Formula & Symmetry & Theory & Remark & Electron band mass [mₑ] \\
\hline
Ga$_2$ZrI$_6$ & R$\bar{3}$ & r²SCAN+rVV10 & - & 4.40 \\
RbAg2PO4 & I-42m & r2SCAN & - & 0.41 \\
scheelite-type LuVO$_4$ & - & PBEsol & doubtful: the differences between the cells may be largely numerical noise or rounding & 2.07 \\
PbMnNpO5 & P-1 & r²SCAN+U & - & 3.70 \\
Rb$_2$LaInO$_4$ & P2/m & r2SCAN & - & 0.34 \\
Te$_3$SeO$_8$ & P$\bar{1}$ & r²SCAN+rVV10 & - & 1.40 \\
Cs$_2$KCoH$_6$ & Fm$\bar{3}$m & r²SCAN+rVV10 & - & 1.12 \\
C$_7$H$_6$O$_3$S & P2$_1$/c & r²SCAN+rVV10 & - & 9.10 \\
K$_2$SnI$_4$ & Cmmm & r²SCAN+rVV10 & - & 0.67 \\
WO$_3$ & P2$_1$/c & r2SCAN & - & 0.76 \\
BaSrCa2Si2 & Pmn21 & r2SCAN & - & 0.26 \\
AgCr2PaO8 & I-4m2 & r2SCAN & - & 1.90 \\